DFT results

| formula | space group | theory | threshold energy for direct absorption of 1 per micrometer [eV] | computed energy difference ΔE (absorption onset minus band gap) [eV] | threshold energy for direct absorption of 10 per micrometer [eV] | α$_{direct}$ at λ = 589 nm [per μm] | η$_{max}$ of an ideal 0.5 μm thick solar cell (direct transitions only) [%] |
|---|---|---|---|---|---|---|---|
| C$_{7}$H$_{7}$BrOS | #19 | r²SCAN+rVV10 shifted to the HSE06 gap | 4.66 | 0.09 | 4.74 | 0.00 | 0.0 |